TiV2Te6 in C2/m, No. 12 | r²SCAN+rVV10 | mean Bader charge (Ti) 1.45 e | mean Bader charge (V) 1.13 e | mean Bader charge (Te) -0.62 e
C2H8CdCl2N4S2 in Pmn2_1, No. 31 | r²SCAN+rVV10 | mean Bader charge (Cd) 1.05 e | mean Bader charge (C) 1.06 e | mean Bader charge (N) -1.30 e | mean Bader charge (H) 0.47 e | mean Bader charge (S) -0.16 e | mean Bader charge (Cl) -0.71 e
W3Si4 in I4/mmm, No. 139 | DFT-r2SCAN | mean Bader charge (W) 0.12 e | mean Bader charge (Si) -0.09 e
NbVIrPt in Pmmm, No. 47 | DFT-r2SCAN | mean Bader charge (Nb) 1.30 e | mean Bader charge (V) 1.10 e | mean Bader charge (Ir) -1.15 e | mean Bader charge (Pt) -1.26 e